Simulation summary

| crystal | symmetry | case | theory | result |
|---|---|---|---|---|
| Ga4SnTe7 | Pmn2_1 | - | r2SCAN+rVV10 | distance between the nearest gallium and tellurium atoms 2.56 angstrom; distance between the nearest tin and tellurium atoms 2.95 angstrom |
| Cs4Mn3Cl10 | I4/mmm | - | r2SCAN+U+rVV10 shifted to the HSE06 gap | ordinary refractive index at 589 nm 1.78; index of refraction for c-polarized light (589 nm) 1.77 |
| Mn3FeN4 | I-42m | - | r2SCAN | net magnetic moment μ 0.88 μB/atom |
| KGdGeS4 | P2_1 | - | r2SCAN+rVV10 | net magnetic moment μ 0.00 μB/atom |
| Mg5In5Sn2 | C2/m | - | r2SCAN | atomic volume 23.7 Å³ per atom |
| CaHgCd2Se4 | I-42m | (103) surface | r2SCAN+rVV10 | E_surf 0.49 J/m² |
| K2B2S7 | C2/c | at 600 K | r2SCAN | median phonon MFP for thermal transport 6.3 nm; median heat-carrier speed 2.2 km s⁻¹; τ_median of heat-conducting phonons 2.7 ps |
| Ta7In | Cmmm | at a pressure of 3 GPa | PBEsol | density of states within about 0.2 eV of the Fermi energy 0.760 states/eV per atom |